Simulation summary

crystal, space group, functional, result
La3Zn4Sn4, C2/m, r2SCAN, unscreened Drude ħω_p 2.53 eV; minimum unscreened plasma energy over polarizations 2.35 eV; lowest plasmon energy ħω_pl 13.00 eV; solar energy absorption of an opaque layer 47 %; visible transmittance T_vis at a film thickness of 10 nm 21 %; spectral width of the indefinite-permittivity range 0.00 eV
rhombohedral lanthanum yttrium antimonide LaYSb2, R-3m, r2SCAN+rVV10, unscreened Drude ħω_p 1.62 eV; lowest plasmon energy ħω_pl 14.27 eV; solar energy absorption of an opaque layer 60 %; visible transmittance T_vis at a film thickness of 10 nm 37 %; spectral width of the indefinite-permittivity range 0.00 eV; interband ε_2 averaged over 800–2500 nm 9.9